Computed values

cubic Hf3N4 (I-43d); HSE06+D3; incompressibility 267 GPa [observed: bulk modulus 227 GPa (cubic (c-Hf3N4))]
TbTeBr (No. 59); HSE06 (remark: 4f levels left out); calculated VBM–CBM gap 2.1 eV
Sb$_{2}$AsS$_{2}$(20-1) (C2/m)/Hg$_{2}$GeSe$_{4}$(001) (I-4) interface; r²SCAN+rVV10; work of separation per unit area 0.393 J/m^2; minimum interfacial distance 2.75 Å; interfacial dipole shift -0.591 eV
Si(001)–CoSi interface; r2SCAN; interfacial energy 1.53 J/m^2
MnP-type RuP, neutral v$_{P}$, phosphorus chemical potential at its upper limit; r2SCAN; formation energy before relaxation 3.77 eV
NiRh$_{3}$Ga$_{2}$ (No. 123); r2SCAN; product of resistivity and electron mean free path along the least favourable axis 27.3 ×10⁻¹⁶ Ω m²; degree of transport spin polarisation 44 %
Tl$_{3}$Ho$_{2}$BiTe$_{6}$ (No. 12); r²SCAN+rVV10 shifted to the HSE06 gap (remark: 4f levels left out); calculated onset energy in excess of the band gap E$_{g}$ 0.92 eV; absorption threshold for vertical transitions at α = 10 μm⁻¹ 2.22 eV; direct optical absorption coefficient α at λ = 589 nm 6.3 per μm; ideal solar cell efficiency for a 0.5 μm thick absorber with direct absorption only 10.5 %
LaInSe$_{2}$ (No. 38), n-type carriers; HSE06 + SOC; 600 K Seebeck coefficient when doped to 1e+18 carriers per cubic centimeter -62 μV/K; 600 K Seebeck coefficient when doped to 1e+19 carriers per cubic centimeter -346 μV/K; 600 K Seebeck coefficient when doped to 1e+20 carriers per cubic centimeter -200 μV/K; 600 K Seebeck coefficient when doped to 1e+21 carriers per cubic centimeter -63 μV/K
C20H28N2O4 (P-1); r²SCAN+rVV10; pressure coefficient of the band gap dE_g/dP -138 meV/GPa; calculated band gap volume deformation potential 2.21 eV; calculated V(∂E$_{g}$^dir/∂V) 2.17 eV; bulk modulus B 16.0 GPa
C$_{28}$H$_{24}$HgN$_{2}$O$_{2}$S$_{2}$ (No. 2); r²SCAN+rVV10 shifted to the HSE06 gap; absorption threshold for vertical transitions at α = 1 μm⁻¹ 4.06 eV; calculated onset energy in excess of the band gap E$_{g}$ 0.05 eV; absorption threshold for vertical transitions at α = 10 μm⁻¹ 4.20 eV; direct optical absorption coefficient α at λ = 589 nm 0.00 per μm; ideal solar cell efficiency for a 0.5 μm thick absorber with direct absorption only 0.0 %
Ga3AlPAs3 (P3m1), +2% biaxial strain in the (10-10) plane, other dimensions held; HSE06; calculated direct gap E$_{g}$,dir 1.498 eV
RbAlTi$_{3}$O$_{8}$ (No. 8); r2SCAN; E above hull 21 meV/atom; atomisation energy per atom 6.35 eV atom⁻¹; density 4.28 g/cc
Sr3Co3O8 (Cm); HSE06; calculated VBM–CBM gap 0.9 eV
okayamalite (Ca$_{2}$SiB$_{2}$O$_{7}$), La$_{Ca}$; HSE06; E(+1/-1) - E$_{VBM}$ 6.15 eV; E$_{CBM}$ - E(+1/-1) 1.58 eV; E(-1/-3) - E$_{VBM}$ 6.86 eV; E$_{CBM}$ - E(-1/-3) 0.86 eV
Cu$_{4}$Ge (No. 87); r2SCAN; volume per atom 12 A^3/atom
InAgCu2Sn8 (I4/mmm); HSE06; lowest zone-center optical phonon frequency (negative if imaginary) 23.00 cm⁻¹